Crystal  Symmetry  Case  Method  Remark  Result
CsMgAsS3  P21/m  -  r2SCAN+rVV10  -  magnitude of e²qQ/h at the As site 119 MHz; max. NQR freq. (As) 59.8 MHz; principal EFG component V$_{zz}$ at the Mg site 0.75 ×10²¹ V/m²; Mg-site field-gradient asymmetry parameter 0.41; magnitude of e²qQ/h at the Mg site 3.61 MHz; max. NQR freq. (Mg) 1.05 MHz
Fe$_2$Pd$_6$Cu  #69  (1 0 0) slab, film thickness 3.9 Å  r²SCAN  -  net magnetization 0.97 μB per atom
Sc$_2$MgZn  #123  -  r²SCAN  -  ω$_p$ 3.05 eV; RMS Fermi velocity 2.72 ×10⁵ m/s; resistivity–mean free path product (ρλ) 16.3 ×10⁻¹⁶ Ω m²; smallest principal plasma frequency 2.97 eV; ω$_p$,max 3.22 eV; figure of merit ρλ along the optimal transport axis 15.4 ×10⁻¹⁶ Ω m²
MnGeCl4  C2/m  -  LDA  -  softest optical mode frequency at q = 0 (negative if unstable) 64.61 cm-1
Ca(OH)$_2$ (calcium hydroxide)  #15  conduction-band electrons  HSE06+SOC  -  maximum S²σ/τ at 300 K 2.9 ×10¹⁰ W/(m K² s); maximum S²σ/τ at 600 K 8.0 ×10¹⁰ W/(m K² s); maximum S²σ/τ at 900 K 14 ×10¹⁰ W/(m K² s)
NaP15  P-1  electrons  HSE06+SOC  -  thermopower at 600 K for a doping level of 1e+18 cm⁻³ -644 μV/K; thermopower at 600 K for a doping level of 1e+19 cm⁻³ -446 μV/K; thermopower at 600 K for a doping level of 1e+20 cm⁻³ -252 μV/K; thermopower at 600 K for a doping level of 1e+21 cm⁻³ -97 μV/K
AgBeAs  P63/mmc  -  PET-MAD-S 1.6 (machine-learned potential)  without LO-TO splitting  maximum zone-center phonon frequency (no LO-TO splitting) 581 cm-1
La3Mg2Ag3  P63/mcm  -  r²SCAN  -  avg. Bader charge (La) 1.04 e; avg. Bader charge (Mg) 1.23 e; avg. Bader charge (Ag) -1.84 e
Rb$_2$SnMg$_2$Te$_4$  #12  -  PET-OMAD-S (machine-learned potential)  -  softest optical mode frequency at q = 0 (negative if unstable) 41.03 cm-1
Ba$_3$Al$_2$Ge$_4$  #12  -  r²SCAN  -  elastic stiffness constant C$_{46}$ -4.6 GPa
TiSe$_2$ (titanium diselenide)  #186  (0001)-plane biaxial strain: +0.8%  r2SCAN+D3(BJ)  -  softest optical mode frequency at q = 0 (negative if unstable) 22.27 cm-1
half-Heusler HfCoSb  #216  Ge$_{\mathrm{Sb}}$ center, in the growth regime where the defect forms most readily  r2SCAN with HSE06 band edges  -  formation energy in the 0 charge state with the Fermi level at the valence band maximum 0.89 eV; formation energy in the -1 charge state with the Fermi level at the valence band maximum 0.92 eV
FeTh2S5  C2/c  -  r²SCAN  -  Néel temperature T$_N$ 143 K; T$_{MFA}$ 217 K; Curie–Weiss temperature -197 K; energy span of the magnon dispersion 32 meV; maximum spin-wave velocity 17 km/s; slowest spin-wave velocity v$_{sw}$ 8.4 km/s
Cs$_2$AlGaS$_4$  #5  -  LDA  -  conduction-band effective mass 0.37 m0
TlPrMo$_2$O$_8$  #126  (1 1 2) slab, outermost layer O, subsurface O, from the bulk band edges  HSE06  4f levels left out  surface ionization potential 7.72 eV
Y$_3$Mg$_2$Ag$_3$  #71  -  r²SCAN  -  450 nm reflectance 49 %; 550 nm reflectance 61 %; 633 nm reflectance 63 %; 650 nm reflectance 63 %